First-principles data

HSE06 run on hexagonal InGaO3 finished: least vertical distance from the electrons' band to the next, near its edge, in HSE06, up to 5 eV = 1.89 eV